Within DFT-HSE06, monoclinic Hg₄S₃Se [Pm, monoclinic] is found to have a cell volume V of 214.2 Å³, a number of formula units Z of 1 and a volume per atom of 26.77 Å³.
Within r²SCAN+rVV10, Pd5Te4 [P2/c] is found to have a cell volume V (Z = 2) of 401.4 Å³.
Within SevenNet-0 (machine-learned potential), tetragonal HfTaCN [P4/mmm, tetragonal] is found to have a cell volume V of 45.92 Å³ and a number of formula units Z of 1.
Within DFT-PBEsol, trigonal CsRbTeF₆ [P3, trigonal] is found to have a cell volume V (9 atoms) of 169.3 Å³.
Within DFT-r2SCAN, rhombohedral InAlN₂ [R3̄m, rhombohedral] is found to have a cell volume V (hexagonal axes) of 125.3 Å³ and a number of formula units Z of 3.
cubic elpasolite Cs₂KMnF₆ was studied in AM05, where its cell volume V (Z = 4) equals 754.4 Å³.
cubic LuCu₄Ga [F4̄3m, cubic] was studied in DFT-r2SCAN, where its cell volume V (Z = 4) equals 339.1 Å³.
Within DFT-r2SCAN, Zr12IrSb3 [P1] is found to have a cell volume V of 362.7 Å³ and a number of atoms in the cell of 16.
Within PET-MAD-S 1.6 (machine-learned potential), TiTaAl6 [P4/mmm] is found to have a cell volume V of 124.9 Å³, a number of formula units Z of 1 and a volume per atom of 15.61 Å³.
Within r²SCAN+rVV10, Sr3CaO4 [Cmmm] is found to have a cell volume V of 258.6 Å³ and a number of atoms in the cell of 16.
tetragonal ZnAl₂HfN₄ [I4̄2m, tetragonal] was studied in DFT-r2SCAN, where its cell volume V equals 189.9 Å³ and its number of atoms in the cell equals 16.
tetragonal Hf₂Si₂SeS [P4mm, tetragonal] was studied in r²SCANh, where its cell volume V equals 103.5 Å³, its number of formula units Z equals 1 and its volume per atom equals 17.25 Å³.
ZrSi5N8 [R-3m] was studied in GFN1-xTB (tight binding), where its cell volume V (hexagonal axes) equals 398.3 Å³, its number of atoms in the cell equals 42 and its volume per atom equals 9.485 Å³.
monoclinic cobalt diphosphide [P2₁/c, monoclinic] was studied in vdW-DF-cx, where its cell volume V (Z = 4) equals 153.7 Å³.
Within DFT-PBEsol, hexagonal strontium hafnium oxide [P6₃/mmc, hexagonal] is found to have a cell volume V (Z = 6) of 431.3 Å³.
tetragonal Ti₄Ge₄BiSb₃ [P4/nmm, tetragonal] was studied in DFT-r2SCAN, where its cell volume V (24 atoms) equals 459.1 Å³.
monoclinic SrGe₄O₉ [C2, monoclinic] was studied in DFT-PBEsol, where its cell volume V (Z = 2) equals 351.0 Å³.
AgSbTeSe [R3m] was studied in DFT-r2SCAN, where its cell volume V (hexagonal axes) equals 312.1 Å³, its number of formula units Z equals 3 and its volume per atom equals 26.01 Å³.
Within PBE+U, KCoMnO4 [Pmmn] is found to have a cell volume V (Z = 4) of 363.7 Å³.
Within HISS, orthorhombic ZrNb₂WP₄ [Pmm2, orthorhombic] is found to have a cell volume V (8 atoms) of 126.1 Å³.
BiSbSe3 [C2] was studied in PBEsol+D3(BJ), where its cell volume V equals 500.8 Å³ and its number of atoms in the cell equals 20.
monoclinic KHg₂ScO₄ [C2/m, monoclinic] was studied in DFT-r2SCAN, where its cell volume V (Z = 2) equals 281.0 Å³ and its volume per atom equals 17.56 Å³.
Within PET-MAD-S 1.6 (machine-learned potential), rhombohedral YScN₂ [R3̄m, rhombohedral] is found to have a cell volume V (hexagonal axes) of 155.9 Å³ and a number of atoms in the cell of 12.
Within vdW-DF-cx, B2 HfRh is found to have a cell volume V (Z = 1) of 33.76 Å³.
Within DFT-PBEsol, orthorhombic MnCoPt₆Ni [Fmm2, orthorhombic] is found to have a cell volume V (36 atoms) of 496.4 Å³.
Within DFT-PBE, Pb2ZrRuO6 [P4mm] is found to have a cell volume V (Z = 1) of 137.5 Å³.
Cu2CdTiS2Se2 [Fmm2] was studied in DFT (LDA), where its cell volume V equals 658.2 Å³ and its number of formula units Z equals 4.
CaMg4Y [F-43m] was studied in DFT-r2SCAN, where its cell volume V equals 646.8 Å³ and its number of atoms in the cell equals 24.
monoclinic WInO₄ [C2/m, monoclinic] was studied in SOGGA, where its cell volume V equals 286.3 Å³ and its number of atoms in the cell equals 24.
Within DFT-PBEsol, cubic lanthanum hexaboride [Pm3̄m, cubic] is found to have a cell volume V of 70.49 Å³ and a number of atoms in the cell of 7.
Within DFT-r2SCAN, CaSnWO6 [P-31c] is found to have a cell volume V of 240.1 Å³ and a number of atoms in the cell of 18.
orthorhombic CdHgZn₄S₂Te₄ [C222, orthorhombic] was studied in vdW-DF3-opt2, where its cell volume V equals 657.8 Å³, its number of formula units Z equals 2 and its volume per atom equals 27.41 Å³.